In3CrCl6 (R-3c)
functional: r²SCAN+U+rVV10
energy above the convex hull: 52 meV atom⁻¹
ρ_calc: 3.65 g cm⁻³

K2TlNiF6 (R-3)
functional: r²SCAN+U
energy above the convex hull: 83 meV atom⁻¹
ρ_calc: 4.75 g cm⁻³
formation energy with SOC: -2.472 eV/atom

Rb2Co2PdS4 (C2/m)
functional: r2SCAN
energy above the convex hull: 35 meV atom⁻¹
atomisation energy per atom: 3.80 eV/atom
ρ_calc: 4.14 g cm⁻³

Fe3(BO3)2 (Pnnm)
functional: r²SCAN+U
energy above the convex hull: 5 meV atom⁻¹
ρ_calc: 4.33 g cm⁻³

C16H18RuS2 (P-1)
functional: r²SCAN+rVV10
energy above the convex hull: 157 meV atom⁻¹
atomisation energy per atom: 4.88 eV/atom
ρ_calc: 1.81 g cm⁻³

Ba2InF8 (C2/m)
functional: r2SCAN
energy above the convex hull: 98 meV atom⁻¹
atomisation energy per atom: 4.49 eV/atom
ρ_calc: 5.38 g cm⁻³

TlInO2 (R-3m)
functional: r2SCAN
energy above the convex hull: 70 meV atom⁻¹
atomisation energy per atom: 3.88 eV/atom
ρ_calc: 9.43 g cm⁻³
formation energy with SOC: -1.300 eV/atom

Ba7Ta3O15 (P1)
functional: r2SCAN
energy above the convex hull: 21 meV atom⁻¹
atomisation energy per atom: 6.36 eV/atom
ρ_calc: 6.97 g cm⁻³
formation energy with SOC: -3.124 eV/atom

C9H13NO4 (P21)
functional: r²SCAN+rVV10
energy above the convex hull: 300 meV atom⁻¹
atomisation energy per atom: 4.55 eV/atom
ρ_calc: 1.37 g cm⁻³

MnSnO3 (C2/c)
functional: r²SCAN+U
energy above the convex hull: 77 meV atom⁻¹
ρ_calc: 5.56 g cm⁻³
formation energy with SOC: -1.901 eV/atom

RbLiHgTe2 (I-4m2)
functional: r²SCAN+rVV10
energy above the convex hull: 0.0 meV atom⁻¹
atomisation energy per atom: 2.52 eV/atom
ρ_calc: 5.77 g cm⁻³
formation energy with SOC: -0.888 eV/atom

Na4CrSbO6 (C2)
functional: r²SCAN+U
energy above the convex hull: 0.0 meV atom⁻¹
ρ_calc: 4.46 g cm⁻³
formation energy with SOC: -2.027 eV/atom

Gd3NbO7 (Pc)
functional: r2SCAN
energy above the convex hull: 116 meV atom⁻¹
atomisation energy per atom: 6.93 eV/atom
ρ_calc: 7.26 g cm⁻³

PuCl4 (Cmmm)
functional: r²SCAN+rVV10
energy above the convex hull: 65 meV atom⁻¹
atomisation energy per atom: 3.88 eV/atom
ρ_calc: 4.50 g cm⁻³
formation energy with SOC: -2.109 eV/atom

TlAgHg2Cl6 (C2/c)
functional: r²SCAN+rVV10
energy above the convex hull: 29 meV atom⁻¹
atomisation energy per atom: 2.36 eV/atom
ρ_calc: 5.68 g cm⁻³
formation energy with SOC: -0.848 eV/atom

AcAg2BS4 (I222)
functional: r2SCAN
energy above the convex hull: 22 meV atom⁻¹
atomisation energy per atom: 4.43 eV/atom
ρ_calc: 5.99 g cm⁻³
formation energy with SOC: -1.021 eV/atom

Sb3SI4Cl3 (P3m1)
functional: r²SCAN+rVV10
energy above the convex hull: 68 meV atom⁻¹
atomisation energy per atom: 2.50 eV/atom
ρ_calc: 4.30 g cm⁻³
formation energy with SOC: -0.555 eV/atom

Sr2InUO6 (P21/c)
functional: r²SCAN+U
energy above the convex hull: 0.0 meV atom⁻¹
ρ_calc: 7.04 g cm⁻³

C12H19Ga (P-1)
functional: r²SCAN+rVV10
energy above the convex hull: 102 meV atom⁻¹
atomisation energy per atom: 4.46 eV/atom
ρ_calc: 1.40 g cm⁻³

FeAl2F9 (P-3m1)
functional: r²SCAN+U
energy above the convex hull: 25 meV atom⁻¹
ρ_calc: 3.10 g cm⁻³

Li3LuSb2 (P-3m1)
functional: r2SCAN
energy above the convex hull: 0.0 meV atom⁻¹
atomisation energy per atom: 3.27 eV/atom
ρ_calc: 5.89 g cm⁻³
formation energy with SOC: -0.905 eV/atom

CuUCl6 (C2/m)
functional: r²SCAN+rVV10
energy above the convex hull: 19 meV atom⁻¹
atomisation energy per atom: 3.91 eV/atom
ρ_calc: 4.29 g cm⁻³
formation energy with SOC: -1.676 eV/atom

Fr2BrCl7 (I4/mmm)
functional: r²SCAN+rVV10
energy above the convex hull: 40 meV atom⁻¹
ρ_calc: 3.99 g cm⁻³
formation energy with SOC: -1.053 eV/atom

ZrV2F8 (C2/m)
functional: r²SCAN+U
energy above the convex hull: 60 meV atom⁻¹
ρ_calc: 3.93 g cm⁻³